Ni3MgO4 (#221) by r2SCAN+U -> volume of the conventional unit cell (8 atoms) 73.28 Å³, volume per atom 9.160 Å³
Sb6Te3Se (#6) by SG4 -> conventional cell volume 288.6 Å³, number of formula units Z 1
IrGaScFeO6 (#156) by DFT (r2SCAN) -> volume of the conventional unit cell 109.4 Å³, number of atoms in the cell 10, volume per atom 10.94 Å³
BiLu2As (#194) by DFT (r2SCAN) -> conventional cell volume 210.2 Å³, number of formula units Z 2